Computed values

We ran r2SCAN with HSE06 band edges on the O vacancy in NbAlBaO$_{5}$ in C2/c, monoclinic (8f site at (0.2, 0.43, 0.9)) (remark: further charges may be stable) and found that its (2+/+) double donor level above the valence band is 3.71 eV and its (2+/+) double donor level below the conduction band is 0.78 eV.

When Mo$_{4}$Li$_{3}$O$_{5}$N$_{3}$ in P6$_{3}$mc, hexagonal is calculated with r2SCANh, the calculated minimum direct band gap is 1.81 eV, the ρ$_{calc}$ is 6.01 g cm⁻³ and the energy relative to the most stable decomposition products is 27 meV atom⁻¹.